Computed values

When Na2SrPbBr6 (R3) is calculated with MACE-MPA-0 (machine-learned potential), the unit cell volume (hexagonal axes) is 1049 Å³, the number of atoms in the cell is 30 and the volume per atom is 34.96 Å³.
When ordered Ta0.5Nb0.5N (P-3m1, #164) is calculated with PBEsol, the conventional cell volume is 127.4 Å³ and the number of atoms in the cell is 12.
When AgSe3 (P4/mmm, #123) is calculated with PBE+D3(BJ), the unit cell volume (Z = 1) is 86.06 Å³ and the volume per atom is 21.51 Å³.
When N8RaSrTa4 (P-31m, #162) is calculated with r²SCAN, the cell volume (Z = 1) is 240.5 Å³.
We ran r2SCAN+U on BaCaO7V2 (Pnma, #62) and found that its unit cell volume is 664.8 Å³ and its number of atoms in the cell is 44.
When Ge3WZr4 (I4/mcm, #140) is calculated with r2SCAN+rVV10, the unit cell volume is 585.5 Å³ and the number of formula units Z is 4.
We ran PBE on O3-sodium chromite and found that its cell volume V (hexagonal axes, 12 atoms) is 127.0 Å³.
We ran PET-OMat-S (machine-learned potential) on AuC2Co2La4Pd (I4/mmm, #139) and found that its unit cell volume (Z = 2) is 415.5 Å³ and its volume per atom is 20.77 Å³.
When InNaO6Te2 (Pbca, #61) is calculated with vdW-DF-cx, the unit-cell volume is 1187 Å³ and the number of formula units Z is 8.
When sphalerite (zinc(II) sulfide) is calculated with PBEsol+D3, the unit-cell volume (8 atoms) is 152.5 Å³ and the volume per atom is 19.06 Å³.
When Cd2AsBr (R3m) is calculated with PBE+D3, the cell volume V (hexagonal axes) is 380.4 Å³ and the number of atoms in the cell is 12.
When AlLa3O (Pm-3m, #221) is calculated with r²SCAN, the conventional cell volume (Z = 1) is 127.9 Å³.
When Br6Hg2Pt (P-1, #2) is calculated with r2SCAN+rVV10, the volume of the conventional unit cell is 255.6 Å³ and the number of atoms in the cell is 9.
We ran r²SCAN on fcc Sb (Fm-3m) and found that its unit-cell volume is 108.2 Å³ and its number of atoms in the cell is 4.
We ran PBEsol on MoRuTa6W4 (Imm2, #44) and found that its cell volume is 391.2 Å³ and its number of atoms in the cell is 24.
We ran SevenNet-0 (machine-learned potential) on H2Na2OTe (Pm, #6) and found that its cell volume V (6 atoms) is 114.1 Å³ and its volume per atom is 19.01 Å³.
When CaHf2Ir2 (I4/mmm, #139) is calculated with r²SCAN, the cell volume (Z = 2) is 219.4 Å³ and the volume per atom is 21.94 Å³.
We ran PBE on Cu2InNi (F-43m, #216) and found that its unit cell volume is 222.9 Å³ and its number of formula units Z is 4.
When rhombohedral lanthanum aluminum oxide (R-3c, #167) is calculated with PBE+D3, the unit cell volume (hexagonal axes, Z = 6) is 330.1 Å³.
When AlMo2TaW2 (I4/mmm, #139) is calculated with PBEsol, the unit cell volume (24 atoms) is 376.6 Å³.
We ran BEEF-vdW on NbS2Te2W (P3m1, #156) and found that its unit cell volume is 143.2 Å³ and its number of formula units Z is 1.
We ran LDA on Mg2AlSn (I4/mmm) and found that its cell volume V (Z = 2) is 163.6 Å³ and its volume per atom is 20.45 Å³.
When TiInSb (P4/nmm) is calculated with r²SCAN, the unit cell volume (Z = 2) is 130.8 Å³.
When B3CoMo3 (Cmcm, #63) is calculated with PBEsol, the cell volume (28 atoms) is 281.6 Å³ and the volume per atom is 10.06 Å³.